First-principles data

triclinic Li₈Nb₂O₉ (P1̄), O interstitial / r2SCAN with HSE06 band edges / number of unpaired electrons in the +2 charge state: 0.00 / number of unpaired electrons in the +1 charge state: 1 / number of unpaired electrons in the 0 charge state: 0.00 / number of unpaired electrons in the -1 charge state: 1 / number of unpaired electrons in the -2 charge state: 0.00
orthorhombic NiIr₂ (Immm) / r2SCAN / average phonon frequency of the Ni atoms: 200 1/cm / average phonon frequency of the Ir atoms: 146 1/cm